- Ca2NiPtO6 in C2/m, (001) surface, ending in half a plane of Ni over O, from the bulk band edges: HSE06 surface electron affinity 4.8 eV
- Ag3Ga2AlSe6 in I-4, no. 82, (103) face, top layer 3 Ag, then 3 Se, 3 Ag, 3 Se and GaAl2, from the bulk band edges: HSE06 surface electron affinity 4.3 eV
- sulvanite Cu3VS4 in P-43m, (111) surface, ending in V over 3 S, from the bulk band edges: r²SCAN surface electron affinity 3.2 eV
- anhydrite (CaSO4), (010) face, top layer 2 O, then CaS, from the bulk band edges: r²SCAN surface electron affinity 0.8 eV
- InClBr2 in P1, sheet, 2 layers: r²SCAN+rVV10 surface electron affinity 4.2 eV
- InBiS in C2/m, no. 12, freestanding sheet, 5 layers: r²SCAN+D3(BJ) surface electron affinity 4.0 eV
- Sr4Ti3IrO12 in P4/m, (001) surface, ending in Ti2O4 over Sr2O2, from the bulk band edges: r²SCAN surface electron affinity 5.2 eV
- CaAl2O4 in P21/c, no. 14, (001) face, top layer O, then 2 O, from the bulk band edges: r²SCAN surface electron affinity 1.9 eV